crystal	symmetry	method	energy above the ground-state hull [meV per atom]	cohesive energy of the solid [eV/atom]	electronic density of states at the Fermi level N(EF) [per eV per atom]	Sommerfeld constant without mass enhancement [mJ/(mol K²)]	density [g/cc]
La5P4O	I4	r²SCAN+rVV10	50	5.85	0.23	5.5	5.37
LaZnGeF	P4/nmm, #129	r2SCAN	0.0	4.48	0.07	0.68	6.69